Calculated properties

According to r2SCAN, VCo8 in I4/mmm has a magnetization of 1.37 T and a spin polarization ratio at the Fermi level of -63 %. At the r2SCAN level, Sc6TeO12 in R-3 shows a mean Bader atomic volume of scandium of 8.5 Å^3, a mean Bader atomic volume of tellurium of 8.4 Å^3 and a mean Bader atomic volume of oxygen of 13.1 Å^3. According to r2SCAN+U, Rb3CeV2O8 in P-3m1 has a CBM effective mass of 1.80 m₀. At the HSE06 level, MgBeSn2As4 in I-4 shows an ε∞ of 10.4, a n of 3.22, a birefringence magnitude of 0.005, a reflectance R (hν < Eg) of 0.277 and an electronic polarizability αe of 35.5 Å³ per formula unit. At the PBEsol level, TaNiSi(10-11) surface in R-3m (13.2 Å film) shows a calculated energy gap of 0.00 eV. At the TASK level, Be2CuScTe4 in I-42m shows a CBM effective mass of 0.84 m₀. According to HSE06 with spin–orbit coupling, the In0.4375Al0.3125Ga0.25As0.4375P0.5625/In0.5Al0.125Ga0.375As0.25P0.75 heterojunction, coherently strained to (001)-oriented GaAs has a conduction band offset Ec(In0.5Al0.125Ga0.375As0.25P0.75) − Ec(In0.4375Al0.3125Ga0.25As0.4375P0.5625) of -0.079 eV, a valence band offset Ev(In0.4375Al0.3125Ga0.25As0.4375P0.5625) − Ev(In0.5Al0.125Ga0.375As0.25P0.75) of -0.020 eV, a calculated band gap of In0.4375Al0.3125Ga0.25As0.4375P0.5625 of 1.858 eV and a calculated band gap of In0.5Al0.125Ga0.375As0.25P0.75 of 1.760 eV. According to r2SCAN+rVV10, Cs2Rb2HgP2 in R-3m has an energy above hull (E_hull) of 10 meV/atom, a cohesive energy of the solid of 2.05 eV/atom, a crystal density of 4.01 g/cm^3 and a formation enthalpy with spin-orbit coupling of -0.485 eV/atom. At the r2SCAN level, Ag2Ru5 in I4/mmm shows a softest optical mode frequency at q = 0 (negative if unstable) of 70.60 cm^-1. At the HSE06 level, a substitutional nickel impurity at the copper site (site 1 of 4) in PdAu2Cu4Sn5 in P3m1 (1 in 12) shows a DOS near EF (about ±0.4 eV) of 0.341 states/eV per atom. At the r2SCAN level, Sn2IF3 in Cmcm shows a 44 component of the elastic stiffness tensor in Voigt notation of 9.8 GPa, a 55 component of the elastic stiffness tensor in Voigt notation of 13.1 GPa and a 66 component of the elastic stiffness tensor in Voigt notation of 3.6 GPa. According to r2SCAN+rVV10 shifted to the HSE06 gap, C14H17N5 in P-1 has a 589 nm refractive index for polarization 51° off the c-axis of 1.55, a 589 nm refractive index along an indicatrix axis inclined at 43° to a of 1.95 and a 589 nm refractive index along an indicatrix axis inclined at 37° to b of 2.15. At the r2SCAN level, MgNb4O10 in P1 shows a directionally averaged high-frequency permittivity of 8.60. According to HSE06, HgCd2S2Se in R3m (on the lattice of HgZn2S2Se) has a calculated energy gap of 1.23 eV. At the r2SCAN+rVV10 level, the (010) surface of AgTe2Se4 in P-1 (ending in half a plane of Te over Se) shows a surface energy of 0.26 J/m2. According to r2SCAN, Mg5Rh3 in Cmmm has a bandwidth of hyperbolic dispersion of 0.00 eV and a mean imaginary dielectric constant ε₂ due to interband transitions at wavelengths of 800 to 2500 nm of 48. According to r2SCAN+rVV10 shifted to the HSE06 gap, phosphorus in C2/m has a 589 nm refractive index for polarization 32° off the c-axis of 2.60, a 589 nm refractive index along an indicatrix axis inclined at 32° to a of 2.62 and a refractive index nb at 589 nm of 2.67. Experimentally, P (tetragonal red (red P-IV)) has a refractive index of 2.72 (single crystal, in the basal plane). According to PET-OMat-S (machine-learned potential), K2NaSb in F-43m has a softest optical mode frequency at q = 0 (negative if unstable) of 69.37 cm^-1. At the r2SCAN level, Y2NiPt2 in Immm shows a resistivity–mean free path product along the worst axis of 18.1 ×10⁻¹⁶ Ω m² and a current spin polarization of 14 %. At the HSE06 with spin–orbit coupling level, positive charge carriers (holes) in Sr2Ti6O11N2 in Cm (remark: The holes are so heavy that they may hop rather than move in bands, which the calculation assumes) shows a Seebeck coefficient at 900 K and a carrier concentration of 1e+18 cm⁻³ of 786 uV/K, a Seebeck coefficient at 900 K and a carrier concentration of 1e+19 cm⁻³ of 588 uV/K, a Seebeck coefficient at 900 K and a carrier concentration of 1e+20 cm⁻³ of 390 uV/K and a Seebeck coefficient at 900 K and a carrier concentration of 1e+21 cm⁻³ of 194 uV/K. At the r2SCAN level, fluorite-type PtSn2 shows a ħω_p (intraband, unscreened) of 5.90 eV, a lowest plasmon energy of 14.02 eV, a percentage of solar radiation absorbed by an opaque slab of 38 %, a daylight transmission at 10 nm thickness of 16 % and a mean imaginary dielectric constant ε₂ due to interband transitions at wavelengths of 800 to 2500 nm of 24. At the r2SCAN+rVV10 level, TlUTe2Br in P21/m shows a m*_DOS (electrons) of 4.4 m₀, an effective density of states in the conduction band at 300 K of 2.3e+20 cm⁻³, a spacing of the two lowest conduction bands in the spin channel of the CBM of 0.10 eV, a separation between the spin-up and spin-down conduction band minima of 1.06 eV, a mh of 1.0 m₀ and a density-of-states mass md* for holes of 1.5 m₀. According to HSE06, LiLa2TaO6 in P21/c has a calculated energy gap of 5.63 eV. At the HSE06 with spin–orbit coupling level, BiSeI in Pnma shows a Sb (undoped, 900 K) of -494 uV/K.